Calculated properties

## monoclinic K₂Li₄LaAcAs₄ [C2/m, no. 12]
PBEsol results
volume per atom: 24.6 Å³/atom